1. Y5Ni2Sb (space group No. 140): r2SCAN unit cell volume 782.1 Å³, number of atoms in the cell 32, volume per atom 24.44 Å³
2. Ba6SbSe4 (space group No. 63): r2SCAN+rVV10 unit cell volume 1716 Å³, number of formula units Z 4, volume per atom 38.99 Å³